compound	space group	system	functional	remark	result
BiRh₂Sb	#187	-	r²SCAN	-	width of the hyperbolic region 0.00 eV; avg. Im ε_inter for λ from 800 to 2500 nm 26
4Hb-tantalum disulphide	-	-2.25% biaxial strain in the (11-20) plane	r²SCAN	-	D(E) averaged from about 0.4 eV below to about 0.4 eV above E_F 0.494 states/eV per atom
Si₃CSn₂	#44	-0.75% biaxial strain in the (100) plane	GGA-PBEsol	-	D(E) averaged from about 0.2 eV below to about 0.2 eV above E_F 0.170 states/eV per atom; elastic strain energy 0.792 meV per atom; average in-plane normal stress (+ tensile, − compressive) -0.956 GPa
LaZr3N4	Cmmm	-	r²SCAN	-	enthalpy of formation -1.76 eV/atom
Bi₂Ca₄O₉	#165	-	r²SCAN	-	elastic compliance sum S11 + S12 at 0 K 4.38 1/TPa; S13 at 0 K -1.88 1/TPa; S33 at 0 K 8.23 1/TPa
Cu₇Pd₅	#12	-	r²SCAN	-	mean Pd Bader volume 15.4 Å³; mean Cu Bader volume 11.3 Å³
HfBiCl₇	#26	(010)-oriented surface	r2SCAN+rVV10	perhaps lowered by a distortion	surface energy per unit area 0.12 J m-2
Zr3Zn2Ga4	C2/m	-	r²SCAN	-	real permittivity ε′ at 633 nm 5.3; imaginary part of the relative permittivity at 633 nm 19
NbCu₂AgSe₄	#111	Ti on the Nb site	r2SCAN+rVV10 with HSE06 band edges	-	number of unpaired electrons per defect of charge 0 1; number of unpaired electrons per defect of charge -1 0.00
Ac2PtZn3	Pmm2	-	r²SCAN	-	volume 24.7 Å³ per atom
TiBi₂CaO₆	#146	-	r²SCAN	-	refractive index for light polarized perpendicular to the c axis 2.409; refractive index for polarisation parallel to the c-axis 2.276
melt-quenched amorphous SiO₂-Li₂O-Al₂O₃ (molar ratio 68.4:23:8.6)	-	-	r²SCAN	a learned potential made the glass	static k value 5.833
Au₈La₂SrBa	#71	-	PET-OMat-S (machine-learned potential)	-	bulk modulus B_0 53 GPa
Cu₂La₂O₅	#55	-	PBEsol+DMFT	-	long-time d-shell moment in the paramagnet (maximum over sites) 0.777 Bohr magnetons; maximum short-time (τ = 0) d-shell moment 0.920 Bohr magnetons
ReMo₄V₅	#123	-	r²SCAN	-	ε″ (interband, 0.5 eV) 59; ε″ (interband, 0.75 eV) 35; ε″ (interband, 1 eV) 34; ε″ (interband, 1.25 eV) 35; ε″ (interband, 1.5 eV) 32; ε″ (interband, 2 eV) 27
OsY₆I₁₀	#2	-	r2SCAN+rVV10	-	conduction-band effective mass 8.10 m0